At the r²SCAN level, Sc3Cu4Ge4 (Immm) shows an electron occupation of the 3d subshell per scandium atom of 1.9, a centre of gravity of the occupied Sc 3d states with respect to the Fermi energy of -2.23 eV, an electron occupation of the 3d subshell per copper atom of 9.7, a centre of gravity of the occupied Cu 3d states with respect to the Fermi energy of -3.64 eV, an electron occupation of the 4s subshell per germanium atom of 1.4 and a centre of gravity of the occupied Ge 4s states with respect to the Fermi energy of -9.30 eV.
At the r²SCAN level, YPd2Ge (Pnma) shows an electron occupation of the 4p subshell per germanium atom of 3.0 and a centre of gravity of the occupied Ge 4p states with respect to the Fermi energy of -3.53 eV.
According to r²SCAN, 413 MAX phase AlTi4N3 has an electron occupation of the 3p subshell per aluminum atom of 2.3, a centre of gravity of the occupied Al 3p states with respect to the Fermi energy of -3.03 eV, an electron occupation of the 3d subshell per titanium atom of 2.6, a centre of gravity of the occupied Ti 3d states with respect to the Fermi energy of -3.24 eV, an electron occupation of the 2p subshell per nitrogen atom of 4.2 and a centre of gravity of the occupied N 2p states with respect to the Fermi energy of -5.61 eV.
At the r2SCAN+rVV10 level, C12H12Cu2O4S4 (P21/c) shows an electron occupation of the 3d subshell per copper atom of 9.7, a Cu 3d-band center vs. VBM (occupied states) of -1.03 eV, an electron occupation of the 1s subshell per hydrogen atom of 0.6, a H 1s-band center vs. VBM (occupied states) of -6.26 eV, an electron occupation of the 2p subshell per carbon atom of 2.6 and a C 2p-band center vs. VBM (occupied states) of -6.23 eV.
According to r²SCAN, Zr2TaIr3 (Immm) has an electron occupation of the 4d subshell per zirconium atom of 2.9, a centre of gravity of the occupied Zr 4d states with respect to the Fermi energy of -2.80 eV, an electron occupation of the 5d subshell per tantalum atom of 3.8, a centre of gravity of the occupied Ta 5d states with respect to the Fermi energy of -3.93 eV, an electron occupation of the 5d subshell per iridium atom of 7.9 and a centre of gravity of the occupied Ir 5d states with respect to the Fermi energy of -3.42 eV.
At the r2SCAN+rVV10 level, AgRuH2Cl8 (P-1) shows an electron occupation of the 3p subshell per chlorine atom of 5.3 and a Cl 3p-band center vs. VBM (occupied states) of -2.73 eV.
According to r²SCAN, LaCuAuGa2 (Imm2) has an electron occupation of the 5d subshell per gold atom of 9.6, a centre of gravity of the occupied Au 5d states with respect to the Fermi energy of -4.92 eV, an electron occupation of the 4s subshell per gallium atom of 1.2, a centre of gravity of the occupied Ga 4s states with respect to the Fermi energy of -6.38 eV, an electron occupation of the 4p subshell per gallium atom of 2.3 and a centre of gravity of the occupied Ga 4p states with respect to the Fermi energy of -2.85 eV.
At the r²SCAN level, LaFePdSi2 (I-4m2) shows an electron occupation of the 4d subshell per palladium atom of 9.2, a centre of gravity of the occupied Pd 4d states with respect to the Fermi energy of -3.91 eV, an electron occupation of the 3p subshell per silicon atom of 3.0 and a centre of gravity of the occupied Si 3p states with respect to the Fermi energy of -3.18 eV.
At the r²SCAN level, Hf6In2S (Fm-3m) shows an electron occupation of the 5d subshell per hafnium atom of 3.1, a Hf 5d-band center vs. VBM (occupied states) of -1.81 eV, an electron occupation of the 5s subshell per indium atom of 1.1, an In 5s-band center vs. VBM (occupied states) of -6.16 eV, an electron occupation of the 5p subshell per indium atom of 2.5 and an In 5p-band center vs. VBM (occupied states) of -2.41 eV.
At the r2SCAN+rVV10 level, RbLaMgSe3 (Cmcm) shows an electron occupation of the 4p subshell per rubidium atom of 6.0, a Rb 4p-band center vs. VBM (occupied states) of -10.12 eV, an electron occupation of the 5d subshell per lanthanum atom of 1.8, an electron occupation of the 4f subshell per lanthanum atom of 0.2, a La 4f-band center vs. VBM (occupied states) of -0.67 eV and an electron occupation of the 4p subshell per selenium atom of 5.0.
According to r²SCAN, LaNi2Si (P63/mmc) has an electron occupation of the 3p subshell per silicon atom of 3.2 and a centre of gravity of the occupied Si 3p states with respect to the Fermi energy of -3.49 eV.
According to r²SCAN, CsCdVO4 (P21) has an electron occupation of the 2p subshell per oxygen atom of 5.0 and an O 2p-band center vs. VBM (occupied states) of -1.77 eV.